{"formula": "monoclinic C₈H₄As₂", "sg": "P2₁/c, No. 14", "xc": "r²SCAN+D3(BJ)", "unit cell volume [Å³]": 413.6, "number of atoms in the cell": 28}
{"formula": "hexagonal YZnGa", "sg": "P6₃/mmc, No. 194", "xc": "r2SCAN", "unit cell volume (6 atoms) [Å³]": 120.5, "volume per atom [Å³]": 20.08}